DFT results

formula	method	interlayer distance at the interface [Å]
Zn(0001) on CaSnO3(001) (orthorhombic perovskite structure)	r2SCAN+rVV10	2.30
Na(110) on BN(0001) (layered boron nitride structure)	r2SCAN+rVV10	4.08
film of Pt(111) on rock salt-structured VC(110)	r2SCAN+rVV10	1.80
film of Pd(111) on rutile-structured MgF₂(100)	r2SCAN+rVV10	2.39